First-principles data

Compound; Space group; Theory; Remark; Enthalpy of formation [eV per atom]; experiment
TiTaInC; P-3m1; r2SCAN; -; -0.6; -
Ba4Hf3Se10; I4/mmm; LDA; doubtful: it includes the strain energy of another functional's geometry; -1.7; -
Mn5B2Sn; I4/mcm; r2SCAN; doubtful: it includes the strain energy of another functional's geometry; -0.1; -
TiSTe; R-3m; HSE06+D3(BJ); -; -1.2; -
LiHfPtAl; F-43m; MACE-MPA-0 (machine-learned potential); -; -0.9; -
Ba4Hf3TiO11; P4mm; MACE-MPA-0 (machine-learned potential); -; -3.3; -
Ti3Ta18Nb3Hg5Cd; Cmm2; r2SCAN; -; 0.0; -
Cd3Sn3Se2Te4; C2/m; PET-MAD-S 1.6 (machine-learned potential); -; -0.4; -
Zn(NO3)2; Pa-3; r2SCAN; -; -0.6; formation enthalpy = -483.7 kJ/mol, or -0.557 eV/atom (298 K)
K2Yb2BiP; P4mm; r2SCAN+rVV10; -; -0.9; -
PbCuP2O7; P21/c; r2SCAN; -; -2.0; -
bismuth manganese trioxide (BiMnO3); R3m; MS-B86bl; doubtful: it includes the strain energy of another functional's geometry; -1.3; -
W3Co4Ag; P3m1; PBEsol; -; 0.3; -
HfRhPdCu; F-43m; r2SCAN; -; -0.6; -
RhPd; R-3m; r2SCAN; -; 0.0; -
Sr2NiCuSb2; P-6m2; r2SCAN+rVV10; -; -0.8; -
V3Cr2Au; P4/mmm; r2SCAN; -; 0.0; -
La3YS4; Cmmm; r2SCAN; -; -2.4; -
TaVAl2; P4/mmm; LDA; -; -0.2; -
ordered NbAs0.5P0.5; Cm; r2SCAN; -; -0.9; -
A15 V3Sb; Pm-3n; GAM; -; -0.3; -
BaIrIn5; P4/mmm; r2SCAN; -; -0.4; -
Hf2SnO6; Pbcn; r2SCAN+rVV10; -; -3.2; -
SrBeAsH; P3m1; MS-B86bl; doubtful: it includes the strain energy of another functional's geometry; -0.7; -
BaZn6Si2; P4/mmm; r2SCAN; -; -0.1; -
MoNOF7; P1; r2SCAN+rVV10; -; -2.1; -
IrPt3Cu2Al3; Pmm2; HSE06; doubtful: it includes the strain energy of another functional's geometry; -0.3; -
MnAg2Sn; Fm-3m; AM05; doubtful: it includes the strain energy of another functional's geometry; 0.2; -
iridium trisilicide (IrSi3); P63mc; r2SCAN, corrected for spin-orbit coupling; -; 0.1; -
BaPdAg2; R-3m; PBEsol; -; -0.2; -
BaSr2UO6; Pc; r2SCAN; -; -3.3; -
orthorhombic silicon(IV) sulfide; -; optB86b-vdW; -; -0.7; formation enthalpy = -250.6 kJ/mol (298 K)